First-principles data

According to r2SCAN meta-GGA, PbV2O6 (space group P-31m) has a unit cell volume of 114.1 Å³ and a number of atoms in the cell of 9.
At the GGA-PBEsol level, tetragonal HfNbSi$_2$O$_8$ (space group I$\bar{4}$) shows a unit cell volume of 227.1 Å³ and a number of formula units Z of 2.
According to PET-OMAD-S (machine-learned potential), rhombohedral ordered Cd$_{0.6}$Zn$_{0.4}$S$_{0.2}$Te$_{0.8}$ (space group R3m) has a unit cell volume (hexagonal axes, 30 atoms) of 895.4 Å³.
At the SevenNet-0 (machine-learned potential) level, SrNiSn2 (space group P21/m) shows a cell volume (8 atoms) of 199.4 Å³ and a volume per atom of 24.92 Å³.
At the r2SCAN meta-GGA level, Ba2Cu2PAs (space group P-6m2) shows a cell volume of 145.4 Å³, a number of formula units Z of 1 and a volume per atom of 24.24 Å³.
According to DFT-LDA, cubic CsRbW$_4$O$_{12}$ (space group F$\bar{4}$3m) has a unit cell volume of 1083 Å³, a number of formula units Z of 4 and a volume per atom of 15.04 Å³.
According to GGA-PBEsol, orthorhombic BaSrGaGe (space group Amm2) has a cell volume of 249.5 Å³, a number of formula units Z of 2 and a volume per atom of 31.19 Å³.
According to HSE06 hybrid DFT, LiLu2NbO6 (space group P21/c) has a volume of the unit cell (Z = 2) of 233.9 Å³ and a volume per atom of 11.70 Å³.
According to GGA-PBEsol, orthorhombic ordered MnAl$_{0.5}$Ga$_{2.5}$ (space group C222) has a unit-cell volume (16 atoms) of 221.2 Å³.
According to DFT-LDA, tetragonal CdP$_2$O$_6$ (space group I$\bar{4}$) has a cell volume V of 492.1 Å³, a number of formula units Z of 4 and a volume per atom of 13.67 Å³.
At the GGA-PBE level, tetragonal Pb$_2$MnHgO$_4$ (space group P4/mmm) shows a volume of the unit cell (Z = 1) of 145.9 Å³.
At the r2SCAN meta-GGA level, orthorhombic K$_3$NO$_4$ (space group Pnma) shows a volume of the conventional unit cell of 489.3 Å³, a number of atoms in the cell of 32 and a volume per atom of 15.29 Å³.
According to GGA-PBEsol, Hg3ZnS3Se (space group Pm) has a cell volume of 197.2 Å³, a number of formula units Z of 1 and a volume per atom of 24.65 Å³.
At the r²SCAN+rVV10 level, trigonal HfZrTiSe$_6$ (space group P312) shows a cell volume V of 219.7 Å³ and a number of atoms in the cell of 9.
According to B3LYP, cubic perovskite KMnF$_3$ (space group Pm$\bar{3}$m) has a cell volume V of 75.85 Å³, a number of formula units Z of 1 and a volume per atom of 15.17 Å³.
According to r2SCAN meta-GGA, YZr2Ni9 (space group R-3m) has a volume of the unit cell (hexagonal axes, Z = 3) of 481.6 Å³.
At the PBE+D3 level, wolframite-type MgMoO$_4$ shows a unit cell volume of 131.8 Å³, a number of formula units Z of 2 and a volume per atom of 10.98 Å³.
According to GGA-PBEsol, MgCu2-type ZrV$_2$ has a unit cell volume (24 atoms) of 382.4 Å³.
At the PET-OMat-S (machine-learned potential) level, rhombohedral AlBNAs (space group R3m) shows a unit cell volume (hexagonal axes) of 152.1 Å³, a number of atoms in the cell of 12 and a volume per atom of 12.68 Å³.
According to GGA-PBEsol, La3FeSn (space group P4mm) has a volume of the conventional unit cell of 137.7 Å³, a number of formula units Z of 1 and a volume per atom of 27.55 Å³.
According to optB86b-vdW, tetragonal ZnMoPt$_6$ (space group P4/mmm) has a unit-cell volume (8 atoms) of 120.9 Å³ and a volume per atom of 15.11 Å³.
At the r2SCAN meta-GGA level, KBiF6 (potassium hexafluorobismuthate) (space group R-3) shows a cell volume (hexagonal axes, 24 atoms) of 457.4 Å³.
At the r2SCAN meta-GGA level, hexagonal ordered Si$_{0.5}$Sn$_{0.5}$ (space group P6$_3$mc) shows a conventional cell volume (4 atoms) of 108.7 Å³.
At the PBE+D3(BJ) level, rhombohedral MoSeTe (space group R3m) shows a conventional cell volume (hexagonal axes) of 195.8 Å³ and a number of atoms in the cell of 9.